{"formula": "CuAgGa2Se4", "sg": "Fmm2", "xc": "PBEsol", "total energy with respect to the I4̄-ordered phase [meV/atom]": 18.27}